Calculated properties

- interface between PtGe and Si(001): r2SCAN with HSE06 band edges electron barrier 0.55 eV, hole barrier 0.57 eV
- P-3m1 TiSe2(0001)/Fm-3m BaF2(110): r2SCAN+rVV10 with HSE06 band edges (remark: this method failed a lab check: a barrier's change between two metals on one substrate) electron barrier 5.89 eV, hole barrier 2.95 eV
- Fm-3m NbN(100)/I-4 BPO4(100): r2SCAN+rVV10 with HSE06 band edges (remark: this method failed a lab check: a barrier's change between two metals on one substrate) electron barrier 3.15 eV, hole barrier 6.49 eV
- amorphous Si0.6La0.4O1.8 on GaN: r2SCAN with hybrid band edges (remark: a learned potential made the glass; this method failed a lab check: barrier for electrons) electron barrier 3.129 eV
- Fm-3m Co(110)/R-3m RbSmO2(10-14): r2SCAN+rVV10 with HSE06 band edges (remark: this method failed a lab check: a barrier's change between two metals on one substrate; 4f levels left out) electron barrier 1.36 eV, hole barrier 3.53 eV
- interface between MnCoSi and H-terminated diamond(111): r2SCAN with HSE06 band edges (remark: this method failed its lab check) electron barrier 4.77 eV, hole barrier 0.52 eV
- Pt(111) on Y2SiO5(−111) (X2 oxyorthosilicate structure): r2SCAN+rVV10 with HSE06 band edges electron barrier 3.90 eV
- P4132 Nb3Al2C(110)/F-43m InP(110): r2SCAN+rVV10 with HSE06 band edges (remark: this method failed a lab check: a barrier's change between two metals on one substrate) electron barrier 0.45 eV, hole barrier 0.93 eV
- amorphous Hf0.6Si0.4O2 on 4H-SiC: r2SCAN with hybrid band edges (remark: a learned potential made the glass; this method failed a lab check: barrier for electrons) electron barrier 1.78 eV
- interface between NiAl and β-Ga2O3(010): r2SCAN with HSE06 band edges (remark: this method failed its lab check) electron barrier 0.34 eV, hole barrier 3.84 eV
- amorphous B2Sr2O5 on 4H-SiC: r2SCAN with hybrid band edges (remark: a learned potential made the glass; this method failed a lab check: barrier for electrons) electron barrier 0.735 eV
- NbSe2/monolayer SnSe2 contact: r2SCAN+rVV10 with HSE06 band edges (remark: this method failed a lab check: a barrier's change between two contacts, against spectra) electron barrier 0.623 eV, hole barrier 0.812 eV
- a-Si0.8Sc0.2O1.9/GaN: r2SCAN with hybrid band edges (remark: a learned potential made the glass; this method failed a lab check: barrier for electrons) electron barrier 4.16 eV
- interface between RhBi and 3C-SiC(001): r2SCAN with HSE06 band edges (remark: this method failed its lab check) electron barrier 0.39 eV, hole barrier 1.83 eV
- interface between WB2 and ZnO(000-1): r2SCAN with HSE06 band edges (remark: this method failed its lab check) electron barrier -0.15 eV, hole barrier 2.65 eV
- Ru(0001) on SrO(001) (rock salt structure): r2SCAN+rVV10 with HSE06 band edges electron barrier 3.00 eV